tetragonal Hf-Pd-Al compound HfPd4Al5 (space group P4/mmm) / r²SCAN / absorption cross section per unit volume of a small sphere in water from 400 to 700 nm 25 μm²/μm³ / absorption cross section per unit volume of a small sphere in water from 700 to 1350 nm 5.1 μm²/μm³
monoclinic Y-Mg-Pt compound YMg5Pt6 (space group P2/m) / r²SCAN / absorption cross section per unit volume of a small sphere in water from 400 to 700 nm 19 μm²/μm³ / absorption cross section per unit volume of a small sphere in water from 700 to 1350 nm 4.5 μm²/μm³
tetragonal Nb-Ni-Al compound NbNiAl (space group I4mm) / r²SCAN / absorption cross section per unit volume of a small sphere in water from 400 to 700 nm 11 μm²/μm³ / absorption cross section per unit volume of a small sphere in water from 700 to 1350 nm 4.9 μm²/μm³
ScTi5C6 (space group C2/m) / r²SCAN / absorption cross section per unit volume of a small sphere in water from 400 to 700 nm 17 μm²/μm³ / absorption cross section per unit volume of a small sphere in water from 700 to 1350 nm 6.9 μm²/μm³
LaPdGe (space group I41md) / r²SCAN / absorption cross section per unit volume of a small sphere in water from 400 to 700 nm 21 μm²/μm³ / absorption cross section per unit volume of a small sphere in water from 700 to 1350 nm 6.0 μm²/μm³
trigonal V-Ru-Rh compound VRuRh (space group P3m1) / r²SCAN / absorption cross section per unit volume of a small sphere in water from 400 to 700 nm 5.9 μm²/μm³ / absorption cross section per unit volume of a small sphere in water from 700 to 1350 nm 2.3 μm²/μm³
orthorhombic Ba-Sc-Zn compound BaScZn10 (space group Pmmm) / r²SCAN / absorption cross section per unit volume of a small sphere in water from 400 to 700 nm 12 μm²/μm³ / absorption cross section per unit volume of a small sphere in water from 700 to 1350 nm 4.5 μm²/μm³
orthorhombic yttrium telluride Y3Te4 (space group Pbam) / r²SCAN+rVV10 / absorption cross section per unit volume of a small sphere in water from 400 to 700 nm 6.7 μm²/μm³ / absorption cross section per unit volume of a small sphere in water from 700 to 1350 nm 6.2 μm²/μm³